V2Pt6B (space group Fm-3m) by WC (remark: another spin order may be lower) → total magnetic moment per formula unit 4.98 μB
VAu5BeSb3 (space group C2/m) by r2SCAN+rVV10 → net magnetic moment 0.00 μB/formula unit
Sn3Te2Se (space group P-3m1) by r2SCAN meta-GGA → magnetic moment 0.00 μB per formula unit
V5S8 (space group C2/m) by r2SCAN meta-GGA (remark: other calculations of this phase find no net moment) → total spin moment 9.00 μB/formula unit
LiLaBiSb (space group Cmcm) by r2SCAN+rVV10 → magnetic moment per formula unit 0.00 μB
Cs2KP7 (space group P1) by r2SCAN+rVV10 → net moment 0.00 μB/formula unit
Li2Pt(OH)6 (space group P-3) by r2SCAN+rVV10 → net magnetic moment per formula unit 0.00 μB
KScTe2 (space group R-3m) by r2SCAN meta-GGA → total magnetic moment 0.00 μB per formula unit
Li2Ni2TeO6 (space group C2/m) by r2SCAN+U → magnetic moment 0.00 μB/formula unit
Zr2Ni3O8 (space group C2/c) by PBE+U (remark: another spin order may be lower) → total magnetic moment 4.00 μB per formula unit
Zr2TiInC (space group P4/mmm) by r2SCAN meta-GGA → total spin moment per formula unit 0.96 μB
AgAlS2 (space group P3m1) by r2SCAN+rVV10 → total magnetic moment per formula unit 0.00 μB
K2PdH4 (space group I4/mmm) by r2SCAN meta-GGA → magnetic moment 0.00 μB/formula unit
LiMgIr2As (space group Cc) by r2SCAN meta-GGA → net moment 0.00 μB/formula unit
BaSrO2 (space group P-6m2) by r2SCAN meta-GGA → magnetic moment 0.00 μB per formula unit
TiMnSi4 (space group P2) by r2SCAN meta-GGA → net magnetic moment per formula unit 0.00 μB